Calculated properties

## orthorhombic C4H6N2S2Sn (space group Pmmn, No. 59), pressurized to 4 GPa
HSE06+D3 results
CBM effective mass: 0.81 mₑ

## amorphous Zn0.7Hf0.3O1.3 on 4H-SiC
r²SCAN with hybrid band edges results
remark: a learned potential made the glass; this method failed a lab check: barrier for electrons
band offset CBM(insulator) − CBM(semiconductor): -0.651 eV

## hexagonal YPt3B2 (space group P6/mmm, No. 191)
DFT-r2SCAN results
E_f: -0.62 eV per atom

## monoclinic Tl2Sr2USe6 (space group C2/m, No. 12)
r²SCAN+rVV10 results
E_f: -1.37 eV per atom

## C4H7N3O3 (space group P21/c)
r²SCAN+rVV10 results
electron effective mass along [010]: 5.8 mₑ
electron effective mass at 3° from the c axis: 9.0 mₑ
electron effective mass m* along a direction tilted 3° from the reciprocal axis a*: 13 mₑ

## cubic MgLu3O (space group Pm-3m, No. 221)
DFT (LDA) results
mean density of states in a window of roughly ±0.2 eV centred on EF: 0.475 states/eV per atom

## orthorhombic CaZnOSe (space group Cmc2_1, No. 36)
DFT-r2SCAN results
elastic modulus c44: 29.8 GPa
elastic modulus c55: 26.8 GPa
elastic modulus c66: 37.9 GPa

## orthorhombic CuGa6 (space group Cmcm, No. 63)
DFT-r2SCAN results
product of resistivity and electron mean free path along the least favourable axis: 12.0 ×10⁻¹⁶ Ω m²

## Cd (0001) deposited on LiF (110)
r²SCAN+rVV10 results
remark: this method failed a lab check: a work of adhesion's change between two substrates
W_sep: 0.420 J/m2
work of adhesion (limited to the metal's work of cohesion): 0.420 J/m2
equilibrium wetting angle θeq: 95.0 deg

## Z-phase TaCrN
DFT-r2SCAN results
volume per atom: 11.0 Å³/atom

## cubic ZrTe3O8 (space group Ia-3, No. 206)
DFT-r2SCAN results
O 2p orbital occupancy per atom: 5.0
occupied O 2p band center relative to the valence band maximum: -2.28 eV

## Y2Ti2O5Se2 (space group I4/mmm)
DFT-r2SCAN results
mh* (ab plane): 0.51 mₑ
hole effective mass along [001]: 26 mₑ

## Y2ScZr3N6 (space group C2/m)
DFT-r2SCAN results
remark: metallic, and in good metals electrons carry most of the heat
K/G: 1.39
longitudinal wave velocity: 8.28 km/s
vt: 5.02 km/s
mean acoustic wave velocity: 5.55 km/s
Debye temperature θD: 708 K
κL,min: 1.9 W/mK

## orthorhombic Y3Ge4 (space group Cmcm, No. 63), diffusion of interstitial germanium, path: the easiest
r²SCAN on a learned potential's paths results
diffusion energy barrier: 0.36 eV

## cubic HfGeF6 (space group Fm-3m, No. 225)
DFT-r2SCAN results
elastic modulus c11: 139 GPa
elastic modulus c12: 28.0 GPa
elastic modulus c44: 6.2 GPa

## tetragonal Co4NiGa5 (space group P4/mmm, No. 123)
DFT-r2SCAN results
Fermi-level DOS projected onto Co 3d orbitals (per eV per Co atom): 0.48
Fermi-level DOS projected onto Ni 3d orbitals (per eV per Ni atom): 0.45
Fermi-level DOS projected onto Ga 4s orbitals (per eV per Ga atom): 0.018
Fermi-level DOS projected onto Ga 4p orbitals (per eV per Ga atom): 0.13

## rhombohedral Sr3Pt7B2 (space group R-3m, No. 166)
DFT-r2SCAN results
Fermi-level density of states g(EF) in the presence of SOC: 0.19 per eV per atom

## (210) tetragonal Cs3NiF7 surface (space group P4/mbm, No. 127), Cs-terminated, with CsF (out of CsNiF), F and 2 F beneath and, on the other side, terminated by 2 F, with Cs, F, Cs, Ni (out of CsNiF), F and F beneath
r²SCAN+U results
γ_avg: 0.24 J/m2
occupied surface-state level above the bulk VBM: 0.36 eV
energy of the lowest unoccupied surface state below the CBM: 0.27 eV
mean direction-averaged surface stress (tensile positive): 0.2 N/m

## (010) triclinic calcium triphosphide surface (space group P-1, No. 2), Ca-terminated, with 2 P beneath
DFT-r2SCAN results
isotropic surface stress f (tensile positive): -0.8 N/m

## monoclinic ordered Sr0.25Ca0.75TiO3 (space group Pm, No. 6), conduction electrons
r²SCAN + SOC results
thermoelectric power at 300 K and a carrier density of 1e+18 cm⁻³: -608 uV/K
thermoelectric power at 300 K and a carrier density of 1e+19 cm⁻³: -412 uV/K
thermoelectric power at 300 K and a carrier density of 1e+20 cm⁻³: -229 uV/K
thermoelectric power at 300 K and a carrier density of 1e+21 cm⁻³: -88 uV/K

## cubic ZrNi4Rh (space group F-43m, No. 216)
DFT-r2SCAN results
λ_dip (reflectance): 420 nm
reflectance at the dip minimum: 49 %

## rhombohedral CaCd2ZnSe4 (space group R3m, No. 160)
DSH+SOC results
calculated direct gap Eg,dir: 2.208 eV

## Zr2CoAu3 (space group P4mm)
DFT-r2SCAN results
magnetization M: 0.12 Bohr magnetons per atom

## hexagonal Sc5Ge3 (space group P6_3/mcm, No. 193)
DFT-r2SCAN results
E_f: -0.92 eV per atom